Calculated properties

Task: estimate the r²SCAN+rVV10, against HSE06's band edges result for interstitial H in Al3AsP2 [Cmc21].
Answer: defect's donor level, below the conduction-band bottom 1.45 eV, defect's acceptor level, above the valence-band top 1.11 eV, defect's deepest level, from the nearer band edge 1.11 eV and formation energy of interstitial H⁺ at the valence-band top 1.02 eV